Computed values

Compound; Symmetry; Method; Result
orthorhombic Ba₃Pd₂P₂; Immm; r2SCAN+rVV10; "colour CIELAB (L*) 70; colour CIELAB (a*) -3; colour CIELAB (b*) 5; colour CIELAB (C*) 6"
trigonal CaZn₅P₄; P3̄m1; PET-OMat-S (machine-learned potential); formation energy -0.4 eV per atom